First-principles data

AgAl3 in R-3m was studied in EAM (force field), where its unit cell volume (hexagonal axes, 12 atoms) equals 199.6 Å³. YFe2Ge2 in I4/mmm was studied in PBEsol, where its unit cell volume (10 atoms) equals 155.7 Å³. MgAl2Se2S2 in R-3m was studied in r²SCAN+rVV10, where its unit cell volume (hexagonal axes) equals 411.6 Å³, its number of atoms in the cell equals 21 and its volume per atom equals 19.60 Å³. Within r2SCAN, Rb3In3Te4I4 in P222 is found to have a unit cell volume (14 atoms) of 597.8 Å³. Ga3P2As in P6_3mc was studied in r2SCAN, where its unit cell volume (Z = 2) equals 252.7 Å³. Within r2SCAN, KCu3WS4 in P21 is found to have a unit cell volume of 1264 Å³, a number of formula units Z of 6 and a volume per atom of 23.41 Å³. Within PBEsol, Mg2Cu2BiSb in P-4m2 is found to have a unit cell volume (12 atoms) of 244.1 Å³ and a volume per atom of 20.34 Å³. Within HSE06+D3(BJ), C6H12O2 in P-1 is found to have a unit cell volume (Z = 2) of 345.6 Å³. Within PBEsol, LaNi2GaSi in I4mm is found to have a unit cell volume of 165.6 Å³, a number of formula units Z of 2 and a volume per atom of 16.56 Å³. Ru2RhNiAl4 in Cmmm was studied in PET-OMat-S (machine-learned potential), where its unit cell volume (16 atoms) equals 211.8 Å³. LaBiAl2O6 in P-3m1 was studied in MACE-MPA-0 (machine-learned potential), where its unit cell volume equals 133.9 Å³ and its number of formula units Z equals 1. Within vdW-DF2, Tl2O in R-3m is found to have a unit cell volume (hexagonal axes) of 496.8 Å³, a number of atoms in the cell of 18 and a volume per atom of 27.60 Å³.